Q: What does hybrid DFT (HSE06) give for Sr4Nb2O9 [P63/m, #176]?
A: The computed band gap Eg is 5.42 eV.

Task: estimate the hybrid DFT (HSE06) result for YbMnF6 [P-1, #2].
Answer: largest magnitude of the magnetisation integrated over one Mn-centred atomic sphere 3.31 μB and largest magnitude of the magnetisation integrated over one Yb-centred atomic sphere 0.98 μB

Q: What does DFT (r2SCAN) give for Pt5Ge [C2/m, #12]?
A: The modulus of rigidity (G) is 45 GPa and the Young's modulus of elasticity is 127 GPa.

Task: estimate the DFT (r2SCAN) result for RhSbS [Pca21].
Answer: second-order elastic constant C44 68.3 GPa, second-order elastic constant C55 65.8 GPa and second-order elastic constant C66 69.9 GPa